First-principles data

Calculations on Sc8InSe6S6 in P-3m1 with r2SCAN yield a magnetic moment of 0.00 μB/atom.
Calculations on IrAgCuGa in F-43m, no. 216 with PBEsol (remark: without LO-TO splitting) yield a highest phonon wavenumber at q = 0 (without LO–TO splitting) of 196 1/cm.
Calculations on La2Ni3RhSn4 in P-4m2, no. 115 with r2SCAN yield a formation enthalpy of -0.63 eV atom⁻¹.
Calculations on a neutral Te vacancy in In5Bi2Te in Fmm2 (32-atom cell) with r2SCAN yield an average outward displacement of the defect's nearest neighbors of -0.211 Å and a displacement d_max of the most displaced host atom of 0.805 Å.
With r2SCAN+rVV10 shifted to the HSE06 gap, we obtain for Cs2CeU2Se6 in C2/m, no. 12 a theoretical onset energy in excess of the band gap E_g of 0.08 eV, an optical absorption edge at 10 μm⁻¹ (direct transitions only) of 0.72 eV, a direct-transition absorption coefficient α(589 nm) of 4.4 per μm and a η_max of an ideal 0.5 μm thick solar cell (direct transitions only) of 17.4 %.
Calculations on Hf2TiS4 in C2/m, no. 12 with r2SCAN yield a density of states at the Fermi energy including spin-orbit interaction of 0.35 per eV per atom and an atomisation energy per atom including spin-orbit effects of 5.73 eV atom⁻¹.
Calculations on the (0 0 1) surface plane of α-plumbic oxide in Pbcn, no. 60 (O termination above Pb) with r2SCAN yield an outward shift δz of outer O atoms with respect to mid-slab of 0.06 Å.
Calculations on WCoP8 in P-31c, no. 163 with r2SCAN yield a shear elastic modulus of 128 GPa, a Young's modulus of elasticity of 303 GPa, a Poisson coefficient of 0.18, a theoretical density of 5.62 g/cc, a bulk modulus B of 160 GPa and a universal anisotropy index (5G_V/G_R + K_V/K_R − 6) of 0.13.
Calculations on Nb5Ag in Cmmm, no. 65 (+1.5% axial strain in the [100] direction) with HSE06 yield a cell volume per atom of 17.9 Å3/atom.
With r2SCAN, we obtain for Bi2MgO5 in Pbca a theoretical density of 7.77 g/cc, a formation energy with respect to competing phases of 34 meV/atom and an atomization energy per atom of 4.10 eV atom⁻¹.
Calculations on VRuSi in Ima2, no. 46 with r2SCAN yield a maximum integrated spin magnetization within an atomic sphere of 1.59 μB and a ΔE (lowest non-altermagnetic order minus lowest altermagnetic order) of -60 meV per magnetic atom.
Calculations on a random substitutional alloy of Mg0.938Cr0.062O in Fm-3m, no. 225 with r2SCAN yield an average Mg–O bond length of 2.11 Å and an average Cr–O bond length of 2.15 Å.
With r2SCAN, we obtain for LiCu3MnS4 in P-43m a Fermi-level density of states of 0.43 per eV per atom.
With r2SCAN, we obtain for BiMgGaS4 in Imma, no. 74 a formation enthalpy of -0.85 eV atom⁻¹.
With B3LYP, we obtain for Mg6Si2NF in Fm-3m, no. 225 a cell volume per atom of 15.7 Å3/atom.
Calculations on CsNpBr6 in R-3m, no. 166 with r2SCAN+rVV10 yield a magnetic moment of 0.00 μB/atom.